First-principles data

- Lu2GeO5 [C2/c]: r2SCAN enthalpy of formation -3.14 eV/atom
- Hg4Se3Te [R3m], on the lattice of Cd4Se3Te: PBEsol lowest zone-center optical phonon frequency (negative if imaginary) 15.53 cm-1
- GdCl4 [C2/m]: r²SCAN+rVV10 Gd-site V_zz -6.03 ×10²¹ V/m², Gd-site field-gradient asymmetry parameter 0.84, magnitude of the Gd quadrupole coupling constant 185 MHz, max. NQR freq. (Gd) 103 MHz
- C18H32MnN2O8P2 [P-1]: r²SCAN+rVV10 shortest H–O bond length 0.98 angstrom, shortest H–C bond length 1.08 angstrom, shortest N–C bond length 1.34 angstrom, minimum C–C interatomic distance 1.38 angstrom, shortest P–O bond length 1.51 angstrom, shortest Mn–O bond length 2.12 angstrom
- HoNiBi [F-43m]: r2SCAN (remark: signs depend on the cell's orientation) piezoelectric modulus d14 4.2 pC/N
- La4SnAs2Se [P2/m]: HSE06 calculated band gap 0.00 eV
- Mg14CdZnO16 [P4/mmm]: r2SCAN rms atomic displacement of magnesium per Cartesian direction at 0 K 0.048 angstrom, rms atomic displacement of cadmium per Cartesian direction at 0 K 0.032 angstrom, rms atomic displacement of zinc per Cartesian direction at 0 K 0.040 angstrom, rms atomic displacement of oxygen per Cartesian direction at 0 K 0.052 angstrom
- rubidium dibromoiodate [R-3m]: PBEsol electron effective mass m* 0.82 mₑ
- RbBiIn2I6 [R3]: HISS single-crystal elastic constant C33 11.81 GPa, single-crystal elastic constant C44 3.97 GPa, Voigt-Reuss-Hill Poisson ratio ν_VRH 0.423, aggregate compressional wave velocity V_P 1.720 km s⁻¹, speed of sound (shear waves, polycrystal) 0.628 km s⁻¹, θ_D from elastic constants 57.90 K
- Na3Ce2CrS6 [C2/m]: r2SCAN calculated full band gap of the gapped spin channel 2.76 eV
- Ra3Am2O7 [I4/mmm]: r2SCAN magnitude of the Am spin magnetic moment with spin-orbit coupling 4.46 Bohr magnetons
- CaAuIn [Pnma]: r2SCAN enthalpy of formation -0.77 eV/atom